First-principles data

Q: What does r2SCAN+rVV10 give for GeBi2Se4 (space group R-3m)?
A: The unit cell volume (hexagonal axes) is 567.5 Å³, the number of formula units Z is 3 and the volume per atom is 27.02 Å³.

Task: estimate the PET-OMAD-S (machine-learned potential) result for rhombohedral Pb2AsI (space group R-3m).
Answer: unit cell volume (hexagonal axes) 382.2 Å³ and number of formula units Z 3

Q: What does GFN1-xTB (tight binding) give for WTiMo2S8 (space group P-6m2) (remark: doubtful: it relaxed to a cell whose proportions differ from the given one's by over 8%)?
A: The unit cell volume (12 atoms) is 208.4 Å³ and the volume per atom is 17.37 Å³.

Q: What does HSE06 give for rhombohedral PbZn3Se3Te (space group R3m)?
A: The unit-cell volume (hexagonal axes, Z = 3) is 675.6 Å³ and the volume per atom is 28.15 Å³.

Q: What does r2SCANh give for monoclinic Ca7PdGa16Se16S16 (space group P2)?
A: The unit cell volume is 1334 Å³ and the number of atoms in the cell is 56.

Q: What does Stillinger-Weber (force field) give for rhombohedral CdHgS2 (space group R3m)?
A: The volume of the unit cell (hexagonal axes) is 299.8 Å³, the number of formula units Z is 3 and the volume per atom is 24.98 Å³.

Task: estimate the PBEsol result for LaYAg2 (space group Fm-3m).
Answer: volume of the unit cell 397.6 Å³ and number of formula units Z 4

Q: What does SevenNet-0 (machine-learned potential) give for hexagonal CrMoN2 (space group P6_3/mmc)?
A: The unit cell volume is 74.54 Å³ and the number of formula units Z is 2.

Task: estimate the MACE-MPA-0 (machine-learned potential) result for K2PtF6 (space group P-3m1).
Answer: unit-cell volume 147.4 Å³, number of atoms in the cell 9 and volume per atom 16.38 Å³

Task: estimate the MACE-MPA-0 (machine-learned potential) result for monoclinic W3ZrSi5 (space group Cm).
Answer: unit cell volume (Z = 2) 269.6 Å³

Q: What does HISS give for CaCu2P (space group I-4m2)?
A: The unit cell volume (8 atoms) is 148.7 Å³.

Task: estimate the HISS result for HfTa5N6 (space group P-6m2).
Answer: cell volume 126.6 Å³ and number of atoms in the cell 12

Q: What does r2SCAN give for tetragonal Ag2CuNTe4 (space group I-42m)?
A: The conventional cell volume is 414.2 Å³, the number of atoms in the cell is 16 and the volume per atom is 25.89 Å³.

Task: estimate the PET-OMat-S (machine-learned potential) result for tetragonal Mn4Al (space group I4/m).
Answer: conventional cell volume (10 atoms) 112.7 Å³

Task: estimate the r2SCAN result for monoclinic RbKCrO4 (space group P2_1/m).
Answer: unit cell volume 245.1 Å³ and number of formula units Z 2

Q: What does PET-OMat-S (machine-learned potential) give for monoclinic ordered BaGaSn0.5Ge0.5Sb3 (space group Pm)?
A: The volume of the conventional unit cell is 395.0 Å³ and the number of atoms in the cell is 12.